Simulation summary

Q: What does r2SCAN+rVV10 give for the (10-1) face of BaSr5Te6 (space group C2/m, No. 12) (outermost layer BaSr5Te6, subsurface BaSr5Te6)?
A: The shift of the outer Te atoms toward the vacuum, relative to the slab midplane is 0.04 Å, the shift of the outer Ba atoms toward the vacuum, relative to the slab midplane is 0.04 Å and the shift of the outer Sr atoms toward the vacuum, relative to the slab midplane is -0.11 Å.

Task: estimate the r²SCAN result for the (130) face of Ti3ZnO (space group Cmcm, No. 63) (outermost layer Zn, subsurface 3 Ti).
Answer: shift of the outer Zn atoms toward the vacuum, relative to the slab midplane -0.04 Å

Q: What does r²SCAN give for the (100) face of In2Sn3S7 (space group P21/m, No. 11) (outermost layer S, subsurface SnS)?
A: The shift of the outer S atoms toward the vacuum, relative to the slab midplane is 0.29 Å.